Computed values

hybrid DFT (HSE06) gives Rb5IO6 (C2/m) a calculated direct band gap of 3.21 eV, a calculated band gap with SOC of 3.20 eV and a calculated SOC-corrected minimum direct gap of 3.21 eV.
r²SCAN+rVV10 gives Sr2Pd3Sb3 (Immm) a calculated VBM–CBM gap of 0.00 eV.
DFT (PBEsol) predicts that 1T-NiTe2 (P-3m1) has a bulk resistivity at room temperature of 18.1 micro-ohm cm.
DFT (r2SCAN) gives Cd4SSe2Te (Pmm2) (at 2 GPa) an average volume per atom of 28.4 A^3/atom.
DFT (PBEsol) gives Cu substituting for Ni (next to 1 Ge and 11 Ni) in Ni8Ge (I4/mmm) (1 in 24) an electronic density of states near the Fermi level (within about 0.4 eV) of 1.436 states/eV per atom, a DOS spin polarization near EF of -26.58 %, a total magnetization of the cell of 5.929 μ_B and a largest local magnetic moment (spin contribution) of 0.322 μ_B.
HSE12 predicts that Ir2In2B (Immm) has a bulk modulus of 172 GPa.
PBEsol+D3 gives AsOF (Cc) (+2% biaxial strain in the (100) plane) a conduction-band effective mass of 0.86 m₀.
r²SCAN+rVV10 with HSE06 band edges gives the orthorhombic Ca2Sn(100)/hexagonal GaN(10-10) heterojunction a ΔEv (film relative to the substrate) of 2.41 eV and a ΔEc (film relative to the substrate) of -0.41 eV.
DFT (r2SCAN) gives YCoAl2 (Cmcm) a pressure coefficient dω/dp of the highest optical phonon of 3.7 cm-1/GPa, a Grüneisen parameter of the highest-frequency mode of 0.97, a lowest mode Grüneisen constant from 50 cm-1 upwards of 0.45 and a K0 of 93 GPa.
DFT (r2SCAN) predicts that Cu2RhTeO6 (P-1) has a Pugh's ductility index (B/G) of 2.74, a speed of longitudinal sound waves of 5.20 km/s, a transverse sound velocity of 2.58 km/s, an average speed of sound of 2.89 km/s, a θD of 373 K and a lower limit of lattice thermal conductivity of 1.1 W m-1 K-1.
DFT (r2SCAN) predicts that MnPtGe (Pnma) has a Ge 4p orbital occupancy per atom of 3.1 and an occupied Ge 4p band centre relative to EF of -4.26 eV.
DFT (r2SCAN) predicts that CuGaAl4Se8 (P-42m) has a centre of the most intense infrared absorption band of 360 1/cm, an IIR of the strongest band of 1504 km/mol, a total infrared absorption intensity of 4115 km/mol and a highest longitudinal-optic (LO) polar mode frequency of 424 1/cm.